Within r2SCAN meta-GGA, AcPtGe (actinium platinum germanide) (P6₃/mmc) is found to have an enthalpy of formation of -1.1 eV per atom.

Na₂MgSnS₄ (sodium magnesium tin sulfide) (I4̄) was studied in r2SCAN+rVV10, where its enthalpy of formation equals -1.2 eV per atom.

Within r2SCAN+U+rVV10, Ag7V2O2Br9 (Immm) is found to have an enthalpy of formation of -0.8 eV per atom.

Within r2SCAN meta-GGA, NaBaAsO₄ (P3m1) is found to have an enthalpy of formation of -2.3 eV per atom.

Within r2SCAN meta-GGA, KY3Zn4Te2 (R3m) is found to have an enthalpy of formation of -0.9 eV per atom.

HfNbTe (hafnium niobium telluride) (P4/nmm) was studied in DFT (PBE), where its enthalpy of formation equals -0.5 eV per atom.

AuAg₂In intermetallic (P3̄m1) was studied in DFT (PBE), where its enthalpy of formation equals 0.0 eV per atom.

ordered Sr₀.₅Ca₀.₅CuP (P6₃/mmc) was studied in HSE06 hybrid DFT, where its enthalpy of formation equals -0.9 eV per atom.